Compound; Space group; System; Method; Remark; Result
amorphous HfO₂ with a Mn₃Ti metal gate; -; -; r²SCAN; a learned potential made the glass; "vacuum work function of the separated metal slab 3.798 eV; unrelaxed Wad 3.417 J m⁻²"
SnPdRuMn; I4̄m2; -; r²SCAN; -; "minimum Mn–Pd interatomic distance 2.73 angstrom; minimum Mn–Ru interatomic distance 2.73 angstrom; minimum Ru–Sn interatomic distance 2.73 angstrom"
Co₃Ac₄NaO₁₂; Im3̄; -; r²SCAN+U; -; "L* value 49; CIELAB red-green coordinate a* -3; CIELAB yellow-blue coordinate b* -2; chroma in the CIE L*a*b* colour space 4"
Pu₂CrRb₃Se₆; C2/m; -; r²SCAN+rVV10; -; "size of the spin moment per chromium atom with spin-orbit interaction included 3.14 μ_B; size of the spin moment per plutonium atom with spin-orbit interaction included 4.62 μ_B; total spin moment M_spin with spin–orbit coupling (SOC) 12.70 μB per formula unit"
FeAuAl2; P4/mmm; -; r²SCAN; -; maximum spin moment within an atomic sphere 1.51 μ_B
TlIn₂Hf; I4̄m2; -; PBEsol; -; formation energy 0.0 eV/atom
SrYAgSeS2; Cmcm; -; r²SCAN shifted to the HSE06 gap; -; "refractive index in the long-wavelength limit 2.43; high-frequency dielectric constant 5.92; refractive index n (λ = 589 nm) 2.59; long-wavelength birefringence 0.040; Δn(589 nm) 0.051; photon energy hν at the 1 per micron onset of direct absorption 2.73 eV"
Ir₃W₂Mg; P4/mmm; -; r²SCAN; -; "real part of the dielectric function at 633 nm 6.7; imaginary part of the relative permittivity at 633 nm 27"
Ni₉Cr₂Ti; P4/mmm; -; r²SCAN; -; "occupation n_3d per Ti atom 3.0; mean energy of the filled titanium 3d states measured from the Fermi level -2.82 eV; occupation n_3d per Cr atom 5.1; mean energy of the filled chromium 3d states measured from the Fermi level -2.36 eV; occupation n_3d per Ni atom 8.8; mean energy of the filled nickel 3d states measured from the Fermi level -2.12 eV"
Sn₃SeTe₂; P3̄m1; (112̄0) slab, 8.7-Å-thick slab; PBEsol; -; E_vac − E_VBM 4.5 eV
MgZnSeS; R3m; -; r²SCAN; -; "per-axis rms displacement of Mg atoms from equilibrium at 298 K 0.113 angstrom; per-axis rms displacement of Zn atoms from equilibrium at 298 K 0.114 angstrom; per-axis rms displacement of Se atoms from equilibrium at 298 K 0.101 angstrom; per-axis rms displacement of S atoms from equilibrium at 298 K 0.104 angstrom"
Ti3Fe2Al3; P-62m; -; r²SCAN; -; compression modulus 113 GPa